DFT results

Formula; Symmetry; Method; Result
C9H10N3O9Sm; P-1; r2SCAN+rVV10; "hole density of states mass 10 m_e; effective density of valence states at 300 K 7.9e+20 per cm³; distance to the next valence band 0.04 eV"
InAuS2; Pccm; r2SCAN+rVV10; "hole density of states mass 0.54 m_e; effective density of valence states at 300 K 1e+19 per cm³; distance to the next valence band 0.81 eV"
VMnBr4; P2/m; r2SCAN+U+rVV10; "hole density of states mass 5.5 m_e; effective density of valence states at 300 K 3.3e+20 per cm³; distance to the next valence band of its spin 0.01 eV"
HfMn2Se6; C2/m; r2SCAN+rVV10; "hole density of states mass 0.59 m_e; effective density of valence states at 300 K 1.1e+19 per cm³; distance to the next valence band of its spin 0.06 eV"